First-principles data

cubic Al<sub>3</sub>Ag in Pm-3m by MACE-MPA-0 (machine-learned potential) → conventional cell volume (Z = 1) 66.74 Å³
rhombohedral Mo<sub>31</sub>O<sub>45</sub>(SO<sub>3</sub>) in R3 by r2SCAN+U → conventional cell volume (hexagonal axes) 2892 Å³, number of formula units Z 3
monoclinic Fe<sub>2</sub>Co<sub>5</sub> in C2/m by EAM (force field) → conventional cell volume 157.4 Å³, number of formula units Z 2
half-Heusler YNiBi in F-43m by CHGNet 0.3.0+D3(BJ) (machine-learned potential) → conventional cell volume (Z = 4) 265.2 Å³, volume per atom 22.10 Å³
trigonal YAl<sub>2</sub>Ge<sub>2</sub> in P-3m1 by DFT (r2SCAN) → conventional cell volume (Z = 1) 103.6 Å³
monoclinic BaMg<sub>2</sub>Zn<sub>2</sub> in C2/m by BEEF-vdW → conventional cell volume 276.8 Å³, number of atoms in the cell 10, volume per atom 27.68 Å³
trigonal In<sub>7</sub>SnPb in P312 by DFT (r2SCAN) → conventional cell volume (Z = 1) 243.4 Å³
tetragonal Ir<sub>3</sub>Co<sub>4</sub>Rh in P4mm by DFT (PBEsol) → conventional cell volume 97.60 Å³, number of atoms in the cell 8
Pb5Se4Te in R3m by SevenNet-0 (machine-learned potential) → conventional cell volume (hexagonal axes, 30 atoms) 1071 Å³
rhombohedral CaMgPCl in R3m by PBE+D3(BJ) → conventional cell volume (hexagonal axes) 270.0 Å³, number of formula units Z 3
monoclinic SrYbI<sub>4</sub> in P2/m by r2SCAN+rVV10 → conventional cell volume 254.9 Å³, number of atoms in the cell 6
Al4Zr2C5 in R-3m by DFT (PBEsol) → conventional cell volume (hexagonal axes, Z = 3) 392.3 Å³
cubic Hf<sub>3</sub>NbN<sub>4</sub> in Pm-3m by DFT (r2SCAN) → conventional cell volume (8 atoms) 91.12 Å³, volume per atom 11.39 Å³
rhombohedral In<sub>5</sub>N<sub>3</sub>P<sub>2</sub> in R3m by HISS → conventional cell volume (hexagonal axes) 561.8 Å³, number of atoms in the cell 30, volume per atom 18.73 Å³
trigonal Cu<sub>3</sub>ZnPd<sub>2</sub> in P-3m1 by DFT (PBEsol) → conventional cell volume 76.84 Å³, number of atoms in the cell 6
rhombohedral Al<sub>4</sub>HfZr<sub>2</sub>C<sub>6</sub> in R-3m by DFT (r2SCAN) → conventional cell volume (hexagonal axes) 471.3 Å³, number of formula units Z 3
cubic Cs<sub>2</sub>WSe<sub>4</sub> in Fd-3m by DFT (r2SCAN) → conventional cell volume (Z = 8) 6087 Å³, volume per atom 108.7 Å³
TaNb3As2P2 in Cm by DFT (PBEsol) → conventional cell volume (16 atoms) 261.1 Å³, volume per atom 16.32 Å³
monoclinic Cs<sub>3</sub>PSeS<sub>2</sub> in Cc by PET-MAD-S 1.6 (machine-learned potential) → conventional cell volume 1003 Å³, number of formula units Z 4
rhombohedral Na<sub>5</sub>Ca<sub>2</sub>N in R-3m by DFT (r2SCAN) → conventional cell volume (hexagonal axes) 756.0 Å³, number of atoms in the cell 24
palmierite-type Ba<sub>3</sub>Nb<sub>2</sub>O<sub>8</sub> by hybrid DFT (HSE06) → conventional cell volume (hexagonal axes) 681.1 Å³, number of formula units Z 3
cubic MnCu<sub>4</sub>Sn in F-43m by DFT (r2SCAN) → conventional cell volume (24 atoms) 332.2 Å³, volume per atom 13.84 Å³
tetragonal BaHgSnTe<sub>4</sub> in I-4 by r2SCAN+rVV10 → conventional cell volume (14 atoms) 530.9 Å³
trigonal Se by revPBE+D3(BJ) → conventional cell volume 69.93 Å³, number of atoms in the cell 3